formula, method, remark, hole barrier from the lower sheet into the upper [eV]
HfSeS on Mo0.25W0.75Se2, r2SCAN+rVV10 with HSE06 band edges, this method failed a lab check: barrier for holes, 0.765
WSeS/MoxW1−xTe2 (x = 0.75) heterobilayer, r2SCAN+rVV10 with HSE06 band edges, this method failed a lab check: barrier for holes, 0.847